formula & theory & heat capacity at 50 K and constant volume [J/(mol K)] & heat capacity at 100 K and constant volume [J/(mol K)] & heat capacity at 200 K and constant volume [J/(mol K)] & heat capacity at 298 K and constant volume [J/(mol K)] & heat capacity at 600 K and constant volume [J/(mol K)] & heat capacity at 1000 K and constant volume [J/(mol K)] \\
\hline
antiperovskite PdMn$_3$N & r2SCAN meta-GGA & 25.5 & 63.0 & 95.5 & 108.5 & 120.0 & 123.0 \\